PBEsol gives Co2Fe2Mo (space group P-1) a unit-cell volume of 58.15 Å³ and a number of atoms in the cell of 5. HSE06 gives Pd2Sc7Te2 (space group Imm2) a volume of the unit cell of 495.7 Å³ and a number of formula units Z of 2. PET-OMAD-S+D3(BJ) (machine-learned potential) predicts that IrRbCs2H6 (space group Fm-3m) has a volume of the conventional unit cell (Z = 4) of 644.5 Å³. r2SCAN gives AuRh2Y (space group P4/mmm) a volume of the conventional unit cell (4 atoms) of 68.48 Å³. r2SCAN predicts that PdFeSr2O6 (space group R-3) has a unit-cell volume (hexagonal axes) of 352.5 Å³, a number of atoms in the cell of 30 and a volume per atom of 11.75 Å³. BEEF-vdW predicts that SnAlTa6 (space group Pm-3) has a cell volume V (Z = 1) of 146.5 Å³ and a volume per atom of 18.31 Å³. PET-OMAD-S (machine-learned potential) predicts that Mg2SSe (space group Cm) has a cell volume of 388.4 Å³, a number of formula units Z of 4 and a volume per atom of 24.27 Å³. PET-MAD-S 1.6 (machine-learned potential) predicts that Hg2SnSTe2 (space group Imm2) has a cell volume (12 atoms) of 328.6 Å³. HSE06+D3 predicts that stannite CdCu2GeTe4 has a unit-cell volume (Z = 2) of 437.6 Å³ and a volume per atom of 27.35 Å³. HSE06 predicts that titanium nitride (TiN) has a unit cell volume (8 atoms) of 74.48 Å³. SCAN+rVV10 predicts that Hg2SSe (space group P3m1) has a unit cell volume of 108.6 Å³ and a number of formula units Z of 1. PET-MAD-S 1.6 (machine-learned potential) predicts that PbSrSe2 (space group P4/mmm) has a unit-cell volume of 120.5 Å³, a number of formula units Z of 1 and a volume per atom of 30.12 Å³. r²SCAN+rVV10 gives strontium carbide (SrC2) (space group C2/m) a cell volume V (Z = 2) of 112.9 Å³ and a volume per atom of 18.82 Å³. r²SCANh predicts that Cu2ZnGeSe4 (space group I-4) has a unit cell volume of 347.7 Å³ and a number of atoms in the cell of 16. r2SCAN gives RbSc9Zr4O2 (space group P-6m2) a unit cell volume (Z = 1) of 352.5 Å³. r2SCAN gives Ta2ZrWC2 (space group P3m1) a conventional cell volume of 84.79 Å³ and a number of atoms in the cell of 6. r2SCAN gives WSc2O5 (space group P2_1/c) a unit cell volume of 351.4 Å³ and a number of atoms in the cell of 32. r2SCAN predicts that Zn3LiTlO4 (space group Cm) has a unit cell volume (Z = 2) of 223.1 Å³. WC predicts that Sn2Cu2AgAuPd2 (space group Pm) has a cell volume of 129.8 Å³ and a number of formula units Z of 1. r²SCAN+rVV10 gives RbIF2 (space group C2/m) a unit cell volume (8 atoms) of 199.8 Å³. r²SCAN+rVV10 gives La2CuAgI (space group P-6m2) a unit-cell volume of 145.0 Å³ and a number of atoms in the cell of 5. PBEsol predicts that VHfO4 (space group P-42_1m) has a volume of the unit cell of 133.6 Å³ and a number of atoms in the cell of 12. PET-MAD-S 1.6 (machine-learned potential) predicts that LaScV2O8 (space group I-4m2) has a conventional cell volume (Z = 2) of 323.3 Å³. MACE-MPA-0 (machine-learned potential) predicts that In4CuAu (space group P4/mmm) has a unit cell volume of 140.8 Å³, a number of formula units Z of 1 and a volume per atom of 23.46 Å³. r²SCAN+rVV10 predicts that MnNa2RbS4 (space group I-42m) has a cell volume V of 410.2 Å³ and a number of formula units Z of 2. PBE gives HgCdS2 (space group P3m1) a cell volume of 105.9 Å³, a number of formula units Z of 1 and a volume per atom of 26.48 Å³. r2SCAN gives Ba6ON2F3 (space group C2/m) a cell volume V of 533.0 Å³, a number of formula units Z of 2 and a volume per atom of 22.21 Å³. optB86b-vdW predicts that SnPb2S3 (space group Imm2) has a unit cell volume of 308.7 Å³ and a number of atoms in the cell of 12. HSE06 predicts that TiSr2GeO6 (space group Fm-3m) has a unit cell volume of 453.6 Å³ and a number of formula units Z of 4. rSCAN gives NbIrSi (space group F-43m) a cell volume (Z = 4) of 206.8 Å³. r2SCAN gives RhWNb6 (space group Pm-3) a unit cell volume (Z = 1) of 139.1 Å³ and a volume per atom of 17.39 Å³. r2SCAN predicts that ordered Hg0.25Mg0.75S0.5Se0.5 (space group P3m1) has a cell volume V of 201.8 Å³, a number of atoms in the cell of 8 and a volume per atom of 25.23 Å³.